DFT results

[r²SCAN shifted to the HSE06 gap] WMoO6 (Amm2): energy at which direct absorption first reaches 1 per micrometre = 3.74 eV, calculated absorption onset energy minus bandgap = 1.00 eV, energy at which direct absorption first reaches 10 per micrometre = 3.87 eV, α_direct at λ = 589 nm = 0.00 per μm, ideal solar cell efficiency for a 0.5 μm thick absorber with direct absorption only = 0.9 %
[r²SCAN+rVV10 shifted to the HSE06 gap] Zr(NH2)2F2 (C2/m): energy at which direct absorption first reaches 1 per micrometre = 4.35 eV, calculated absorption onset energy minus bandgap = 0.13 eV, energy at which direct absorption first reaches 10 per micrometre = 4.35 eV, α_direct at λ = 589 nm = 0.00 per μm, ideal solar cell efficiency for a 0.5 μm thick absorber with direct absorption only = 0.0 %
[r²SCAN+rVV10 shifted to the HSE06 gap] C4H7NO2S (P212121): energy at which direct absorption first reaches 1 per micrometre = 5.93 eV, calculated absorption onset energy minus bandgap = 0.08 eV, energy at which direct absorption first reaches 10 per micrometre = 6.64 eV, α_direct at λ = 589 nm = 0.00 per μm, ideal solar cell efficiency for a 0.5 μm thick absorber with direct absorption only = 0.0 %
[r²SCAN shifted to the HSE06 gap] Pr2Zr2O5Se2 (I4/mmm) (remark: 4f levels left out): energy at which direct absorption first reaches 1 per micrometre = 3.35 eV, calculated absorption onset energy minus bandgap = 0.56 eV, energy at which direct absorption first reaches 10 per micrometre = 4.46 eV, α_direct at λ = 589 nm = 0.00 per μm, ideal solar cell efficiency for a 0.5 μm thick absorber with direct absorption only = 4.6 %
[r²SCAN shifted to the HSE06 gap] Ba2HfF8 (Pnma): energy at which direct absorption first reaches 1 per micrometre = 9.31 eV, calculated absorption onset energy minus bandgap = 0.08 eV, energy at which direct absorption first reaches 10 per micrometre = 10.02 eV, α_direct at λ = 589 nm = 0.00 per μm, ideal solar cell efficiency for a 0.5 μm thick absorber with direct absorption only = 0.0 %
[r²SCAN+rVV10 shifted to the HSE06 gap] C26H22N4O4 (P-1): energy at which direct absorption first reaches 1 per micrometre = 3.05 eV, calculated absorption onset energy minus bandgap = 0.16 eV, energy at which direct absorption first reaches 10 per micrometre = 3.05 eV, α_direct at λ = 589 nm = 0.00 per μm, ideal solar cell efficiency for a 0.5 μm thick absorber with direct absorption only = 3.7 %
[r²SCAN shifted to the HSE06 gap] KH4F5 (I41/a): energy at which direct absorption first reaches 1 per micrometre = 10.02 eV, calculated absorption onset energy minus bandgap = 0.08 eV, energy at which direct absorption first reaches 10 per micrometre = 10.69 eV, α_direct at λ = 589 nm = 0.00 per μm, ideal solar cell efficiency for a 0.5 μm thick absorber with direct absorption only = 0.0 %
[r²SCAN shifted to the HSE06 gap] EuO2 (C2/m): energy at which direct absorption first reaches 1 per micrometre = 3.35 eV, calculated absorption onset energy minus bandgap = 0.01 eV, energy at which direct absorption first reaches 10 per micrometre = 3.62 eV, α_direct at λ = 589 nm = 0.00 per μm, ideal solar cell efficiency for a 0.5 μm thick absorber with direct absorption only = 2.0 %
[r²SCAN+rVV10 shifted to the HSE06 gap] CuAsF5 (C2/c): energy at which direct absorption first reaches 1 per micrometre = 4.83 eV, calculated absorption onset energy minus bandgap = 0.13 eV, energy at which direct absorption first reaches 10 per micrometre = 5.23 eV, α_direct at λ = 589 nm = 0.00 per μm, ideal solar cell efficiency for a 0.5 μm thick absorber with direct absorption only = 0.0 %
[r²SCAN shifted to the HSE06 gap] Cs3ScV2O8 (P-3m1): energy at which direct absorption first reaches 1 per micrometre = 4.84 eV, calculated absorption onset energy minus bandgap = 0.14 eV, energy at which direct absorption first reaches 10 per micrometre = 5.16 eV, α_direct at λ = 589 nm = 0.00 per μm, ideal solar cell efficiency for a 0.5 μm thick absorber with direct absorption only = 0.0 %
[r²SCAN+rVV10 shifted to the HSE06 gap] AsClF2 (Ama2): energy at which direct absorption first reaches 1 per micrometre = 5.82 eV, calculated absorption onset energy minus bandgap = 0.23 eV, energy at which direct absorption first reaches 10 per micrometre = 6.00 eV, α_direct at λ = 589 nm = 0.00 per μm, ideal solar cell efficiency for a 0.5 μm thick absorber with direct absorption only = 0.0 %
[r²SCAN+rVV10 shifted to the HSE06 gap] C9H8N4 (P42/n): energy at which direct absorption first reaches 1 per micrometre = 7.44 eV, calculated absorption onset energy minus bandgap = 0.07 eV, energy at which direct absorption first reaches 10 per micrometre = 7.52 eV, α_direct at λ = 589 nm = 0.00 per μm, ideal solar cell efficiency for a 0.5 μm thick absorber with direct absorption only = 0.0 %
[r²SCAN+U shifted to the HSE06 gap] KCoP3O9 (P-6c2): energy at which direct absorption first reaches 1 per micrometre = 5.90 eV, calculated absorption onset energy minus bandgap = 0.84 eV, energy at which direct absorption first reaches 10 per micrometre = 8.35 eV, α_direct at λ = 589 nm = 0.00 per μm, ideal solar cell efficiency for a 0.5 μm thick absorber with direct absorption only = 0.0 %
[r²SCAN shifted to the HSE06 gap] GdY7O12 (I212121): energy at which direct absorption first reaches 1 per micrometre = 5.69 eV, calculated absorption onset energy minus bandgap = 0.17 eV, energy at which direct absorption first reaches 10 per micrometre = 6.43 eV, α_direct at λ = 589 nm = 0.00 per μm, ideal solar cell efficiency for a 0.5 μm thick absorber with direct absorption only = 0.0 %
[r²SCAN+rVV10 shifted to the HSE06 gap] LaCe3O4Br4 (Amm2): energy at which direct absorption first reaches 1 per micrometre = 3.64 eV, calculated absorption onset energy minus bandgap = 0.35 eV, energy at which direct absorption first reaches 10 per micrometre = 7.00 eV, α_direct at λ = 589 nm = 0.00 per μm, ideal solar cell efficiency for a 0.5 μm thick absorber with direct absorption only = 0.9 %
[r²SCAN+rVV10 shifted to the HSE06 gap] C18H13Cl2N3OS (P-1): energy at which direct absorption first reaches 1 per micrometre = 3.66 eV, calculated absorption onset energy minus bandgap = 0.01 eV, energy at which direct absorption first reaches 10 per micrometre = 3.66 eV, α_direct at λ = 589 nm = 0.00 per μm, ideal solar cell efficiency for a 0.5 μm thick absorber with direct absorption only = 0.6 %